Calculated properties

* GaO<sub>6</sub>SbSr<sub>2</sub> [P2<sub>1</sub>/c]: r²SCAN hole effective mass along the b axis 1.2 m_0, hole effective mass along the a axis 1.5 m_0, m<sub>h</sub>* (⊥ ab plane) 3.4 m_0
* Co2Cu3Pd3 [Pmmn], 2 + 2 superlattice: EAM (force field) G<sub>H</sub> 46.01 GPa, VRH Young's modulus 125.3 GPa, Hill-averaged Poisson ratio 0.361, aggregate compressional wave velocity V<sub>P</sub> 4.591 km s⁻¹, polycrystalline shear wave velocity 2.138 km s⁻¹, Θ<sub>D</sub> (elastic) 305.3 K